Simulation summary

- Sc2BiTe [R3m]: r²SCAN+rVV10 unscreened plasma frequency 2.24 eV, √⟨v_F²⟩ 3.24 ×10⁵ m/s, ρλ 33.8 ×10⁻¹⁶ Ω m², min. plasma freq. 1.57 eV, maximum plasma frequency 2.51 eV, best-axis ρλ 27.2 ×10⁻¹⁶ Ω m²
- Mg2Pt3Al [Cmmm, no. 65]: r²SCAN unscreened plasma frequency 6.55 eV, √⟨v_F²⟩ 11.2 ×10⁵ m/s, ρλ 13.6 ×10⁻¹⁶ Ω m², min. plasma freq. 5.67 eV, maximum plasma frequency 7.87 eV, best-axis ρλ 9.25 ×10⁻¹⁶ Ω m²
- multilayer Ti3C2 MXene: r²SCAN unscreened plasma frequency 2.83 eV, √⟨v_F²⟩ 3.73 ×10⁵ m/s, ρλ 23.4 ×10⁻¹⁶ Ω m², min. plasma freq. 2.04 eV, maximum plasma frequency 3.15 eV, best-axis ρλ 19.0 ×10⁻¹⁶ Ω m²
- GdCdGa [P-62m, no. 189]: r²SCAN unscreened plasma frequency 1.14 eV, √⟨v_F²⟩ 3.02 ×10⁵ m/s, ρλ 123 ×10⁻¹⁶ Ω m², min. plasma freq. 0.74 eV, maximum plasma frequency 1.67 eV, best-axis ρλ 62.7 ×10⁻¹⁶ Ω m²
- MgZr2Ag [P4mm, no. 99]: r²SCAN unscreened plasma frequency 3.97 eV, √⟨v_F²⟩ 4.98 ×10⁵ m/s, ρλ 17.5 ×10⁻¹⁶ Ω m², min. plasma freq. 3.93 eV, maximum plasma frequency 4.07 eV, best-axis ρλ 17.0 ×10⁻¹⁶ Ω m²
- Sc2RuCu [P4/mmm, no. 123]: r²SCAN unscreened plasma frequency 5.34 eV, √⟨v_F²⟩ 5.87 ×10⁵ m/s, ρλ 10.4 ×10⁻¹⁶ Ω m², min. plasma freq. 5.16 eV, maximum plasma frequency 5.42 eV, best-axis ρλ 9.77 ×10⁻¹⁶ Ω m²
- SrPdAuGa2 [P4/nmm]: r²SCAN unscreened plasma frequency 4.77 eV, √⟨v_F²⟩ 6.66 ×10⁵ m/s, ρλ 14.9 ×10⁻¹⁶ Ω m², min. plasma freq. 3.28 eV, maximum plasma frequency 5.37 eV, best-axis ρλ 11.8 ×10⁻¹⁶ Ω m²
- YTaRu2 [P4/mmm, no. 123]: r²SCAN unscreened plasma frequency 3.40 eV, √⟨v_F²⟩ 4.39 ×10⁵ m/s, ρλ 22.3 ×10⁻¹⁶ Ω m², min. plasma freq. 3.30 eV, maximum plasma frequency 3.45 eV, best-axis ρλ 22.3 ×10⁻¹⁶ Ω m²